{"compound": "HfIr2Sc", "space_group": "Fm-3m", "method": "DFT-PBEsol", "cell volume V [Å³]": 267.6, "number of formula units Z": 4}
{"compound": "MnO6Pb2Re", "space_group": "P2/c", "method": "r2SCAN+U", "cell volume V (Z = 2) [Å³]": 264.4}
{"compound": "HgInNi6", "space_group": "P-6m2", "method": "r2SCAN+rVV10", "cell volume V [Å³]": 100.9, "number of atoms in the cell": 8, "volume per atom [Å³]": 12.61}
{"compound": "Gd3Pt4Si4", "space_group": "Immm", "method": "DFT-r2SCAN", "cell volume V [Å³]": 414.7, "number of atoms in the cell": 22}
{"compound": "HfMoN", "space_group": "P4/nmm", "method": "DFT-r2SCAN", "cell volume V (Z = 2) [Å³]": 78.85, "volume per atom [Å³]": 13.14}
{"compound": "Ir3PPd", "space_group": "P4/nmm", "method": "DFT-r2SCAN", "cell volume V (Z = 4) [Å³]": 289.0, "volume per atom [Å³]": 14.45}
{"compound": "Cs2KYCl6", "space_group": "Fm-3m", "method": "r2SCAN+rVV10", "cell volume V (Z = 4) [Å³]": 1358}
{"compound": "F7SrV", "space_group": "P21/m", "method": "PBE+U", "cell volume V (18 atoms) [Å³]": 235.3}
{"compound": "Xe", "space_group": "Fm-3m", "method": "HSE06+D3", "cell volume V [Å³]": 287.6, "number of atoms in the cell": 4}
{"compound": "Ge3PdSc3", "space_group": "C2/m", "method": "MACE-MPA-0 (machine-learned potential)", "cell volume V [Å³]": 525.6, "number of atoms in the cell": 28}
{"compound": "CN2Sc4Sn", "space_group": "P3m1", "method": "DFT-r2SCAN", "cell volume V [Å³]": 118.0, "number of atoms in the cell": 8, "volume per atom [Å³]": 14.75}
{"compound": "wurtzite InAs", "space_group": "P63mc", "method": "PET-OMat-S (machine-learned potential)", "cell volume V (Z = 2) [Å³]": 118.8}
{"compound": "N6Nb4TaTi", "space_group": "P3m1", "method": "DFT-PBE", "cell volume V (Z = 1) [Å³]": 127.2, "volume per atom [Å³]": 10.60}
{"compound": "Ba2NRuZn", "space_group": "P4/mmm", "method": "HISS+SOC", "cell volume V [Å³]": 124.8, "number of atoms in the cell": 5}
{"compound": "Au2Ni", "space_group": "I4/mmm", "method": "BEEF-vdW", "cell volume V [Å³]": 96.24, "number of atoms in the cell": 6}
{"compound": "Bi6InMg8", "space_group": "R-3", "method": "r2SCAN+rVV10", "cell volume V (hexagonal axes, Z = 3) [Å³]": 1271}
{"compound": "CoAsS", "space_group": "Pmn21", "method": "PET-OMat-S (machine-learned potential)", "cell volume V (Z = 2) [Å³]": 89.72, "volume per atom [Å³]": 14.95}
{"compound": "rock-salt CZr", "method": "rVV10", "cell volume V [Å³]": 106.6, "number of atoms in the cell": 8, "volume per atom [Å³]": 13.33}
{"compound": "AsGa2In2Sb3", "space_group": "R3m", "method": "rev-vdW-DF2", "cell volume V (hexagonal axes) [Å³]": 758.2, "number of formula units Z": 3, "volume per atom [Å³]": 31.59}
{"compound": "Sn5C3Ge2", "space_group": "R3m", "method": "DFT-PBEsol", "cell volume V (hexagonal axes, Z = 3) [Å³]": 604.8, "volume per atom [Å³]": 20.16}
{"compound": "InAl5Sb2As4", "space_group": "Pmm2", "method": "DFT-PBEsol", "cell volume V (12 atoms) [Å³]": 308.9}
{"compound": "Li4FeN2", "space_group": "Immm", "method": "r2SCAN+rVV10", "remark": "doubtful: this method may have relaxed the cell to another structure than the given one", "cell volume V [Å³]": 171.7, "number of atoms in the cell": 14}
{"compound": "HfIn2", "space_group": "Cmmm", "method": "DFT-r2SCAN", "cell volume V (12 atoms) [Å³]": 260.9}
{"compound": "GaIn4N5", "space_group": "I4/m", "method": "PET-MAD-S 1.6 (machine-learned potential)", "cell volume V (20 atoms) [Å³]": 239.7}
{"compound": "CaCl2H2Na2", "space_group": "P4/mmm", "method": "DFT (LDA)", "cell volume V (7 atoms) [Å³]": 151.3, "volume per atom [Å³]": 21.62}
{"compound": "Hf8O32WZr7", "space_group": "P1", "method": "DFT-r2SCAN", "cell volume V [Å³]": 537.6, "number of atoms in the cell": 48, "volume per atom [Å³]": 11.20}
{"compound": "Ga2In2SeTe3", "space_group": "Fmm2", "method": "DFT-PBE", "cell volume V [Å³]": 963.8, "number of formula units Z": 4}
{"compound": "BiO6Pb2Ta", "space_group": "Pmna", "method": "DFT-PBEsol", "cell volume V (20 atoms) [Å³]": 300.7}
{"compound": "SSe3Zn4", "space_group": "Cm", "method": "DFT-HSE06", "cell volume V (16 atoms) [Å³]": 357.2}
{"compound": "MgPd4Sc2Y", "space_group": "R-3m", "method": "DFT-r2SCAN", "cell volume V (hexagonal axes, Z = 3) [Å³]": 439.4}
{"compound": "In2GaAl3N6", "space_group": "Cm", "method": "DFT-PBEsol", "cell volume V (24 atoms) [Å³]": 291.1}
{"compound": "AuLa2LiO2Te2", "space_group": "P-4m2", "method": "MACE-MPA-0+D3(BJ) (machine-learned potential)", "cell volume V [Å³]": 166.9, "number of formula units Z": 1}